Computed values

NiLi (Pm-3m) by MACE-MPA-0 (machine-learned potential) => unit cell volume (Z = 1) 22.78 Å³
NbO8Si2Zr (P1) by PBE => unit cell volume (Z = 1) 278.7 Å³
Ag8Al3 (C2/m) by EAM (force field) => unit cell volume (22 atoms) 370.7 Å³
Ge3Ti2Zn (Amm2) by r2SCAN => unit cell volume 188.4 Å³, number of atoms in the cell 12, volume per atom 15.70 Å³
AsLaO8ScV (I-4m2) by HSE06 => unit cell volume (24 atoms) 321.4 Å³
rock-salt ScP (Fm-3m) by r2SCAN => unit cell volume (8 atoms) 150.4 Å³
Cu3SiO5 (Cmmm) by r2SCAN => unit cell volume 428.8 Å³, number of atoms in the cell 36, volume per atom 11.91 Å³
AgLi4Lu (P6/mmm) by PET-OMAD-S (machine-learned potential) => unit cell volume (Z = 1) 113.6 Å³